Computed values

With r²SCAN + spin-orbit coupling, we obtain for hole-type charge carriers in triclinic Li3AlMo2O6(AsO4)2 (No. 2) a Seebeck coefficient at 300 K (doping 1e+18 per cm³) of 721 μV/K, a Seebeck coefficient at 300 K (doping 1e+19 per cm³) of 523 μV/K, a Seebeck coefficient at 300 K (doping 1e+20 per cm³) of 326 μV/K and a Seebeck coefficient at 300 K (doping 1e+21 per cm³) of 140 μV/K.